DFT results

Crystal & Symmetry & Case & Functional & Result \\
\hline
Sr$_2$CrNbO$_6$ & Fm$\bar{3}$m, no. 225 & magnetic moments reversed on every other (001) plane & PBEsol & largest spin moment on one atom 2.498 μB; energy relative to the ferromagnetic start -98.50 meV per Cr atom \\
InGaS$_2$Se & Cmc2$_1$, no. 36 & - & r2SCAN+D3(BJ) & mean electron mass 0.21 electron masses \\